Computed values

Task: estimate the r2SCAN meta-GGA result for Mg4NiCu in P6222.
Answer: energy above hull (E<sub>hull</sub>) 0.0 meV/atom, cohesive energy 2.68 eV atom⁻¹, total DOS at the Fermi energy 0.38 per eV per atom, γ<sub>band</sub> 5.40 mJ/(mol K²) and ρ 3.53 g cm⁻³

Task: estimate the r2SCAN meta-GGA result for Pd<sub>2</sub>MnIn in P4/mmm.
Answer: energy above hull (E<sub>hull</sub>) 25 meV/atom, cohesive energy 3.99 eV atom⁻¹, total DOS at the Fermi energy 0.37 per eV per atom, γ<sub>band</sub> 3.52 mJ/(mol K²) and ρ 9.76 g cm⁻³

Q: What does r2SCAN meta-GGA give for Sc<sub>2</sub>Pd<sub>4</sub>GaSn in R-3m?
A: The energy above hull (E<sub>hull</sub>) is 2 meV/atom, the cohesive energy is 4.70 eV atom⁻¹, the total DOS at the Fermi energy is 0.46 per eV per atom, the γ<sub>band</sub> is 8.72 mJ/(mol K²), the ρ is 8.75 g cm⁻³ and the E<sub>form</sub> (SOC) is -0.879 eV atom⁻¹.

Task: estimate the r2SCAN meta-GGA result for Y2MgZn4Al3 in P-4m2.
Answer: energy above hull (E<sub>hull</sub>) 40 meV/atom, cohesive energy 3.04 eV atom⁻¹, total DOS at the Fermi energy 0.33 per eV per atom, γ<sub>band</sub> 7.8 mJ/(mol K²) and ρ 4.78 g cm⁻³